Simulation summary

Compound & Symmetry & Functional & Result \\
\hline
CdCu2PbS2Se2 & Fmm2, No. 42 & HISS+SOC & cell volume (Z = 4) 747.8 Å³ \\
AcO6SrTcV & P-1, No. 2 & DFT (r2SCAN) & cell volume (20 atoms) 249.0 Å³ \\
Cu8In7S8SbSe8 & C2, No. 5 & r2SCANh & cell volume (Z = 2) 1476 Å³ \\
MoSi2-type AlAu2 & - & r2SCAN+SOC & cell volume (6 atoms) 97.59 Å³ \\
B2F8V & C2/m, No. 12 & rev-vdW-DF2 & cell volume (22 atoms) 265.2 Å³ \\
BCTa4 & P4/nbm, No. 125 & DFT (r2SCAN) & cell volume (Z = 2) 158.6 Å³; volume per atom 13.22 Å³ \\
Be4Cu & P2_1/m, No. 11 & DFT (r2SCAN) & cell volume 86.40 Å³; number of formula units Z 2 \\
rhombohedral B2Mo & - & DFT (PBEsol) & cell volume (hexagonal axes, Z = 6) 162.1 Å³; volume per atom 9.005 Å³ \\
BeSiSb2 & Pmm2 & TM & cell volume 95.89 Å³; number of formula units Z 1 \\
Cs2SnF6 & P-3m1 & hybrid DFT (HSE06) & cell volume 181.7 Å³; number of formula units Z 1 \\
Ti3CdC & Pm-3m & PET-OMAD-S (machine-learned potential) & cell volume (5 atoms) 73.41 Å³; volume per atom 14.68 Å³ \\
Ag8Tl & I4/mmm, No. 139 & PET-MAD-S 1.6 (machine-learned potential) & cell volume (Z = 2) 329.6 Å³; volume per atom 18.31 Å³ \\
CGeSi6 & P3m1 & GFN1-xTB (tight binding) & cell volume 156.1 Å³; number of formula units Z 1 \\
HgSe4Sn3 & R-3m, No. 166 & DFT (PBEsol) & cell volume (hexagonal axes, 24 atoms) 609.9 Å³ \\
Cr2TiSe6 & C2/m & r2SCAN+rVV10 & cell volume 385.7 Å³; number of formula units Z 2 \\
W2SSe3 & P3m1 & rev-vdW-DF2 & cell volume 242.5 Å³; number of formula units Z 2 \\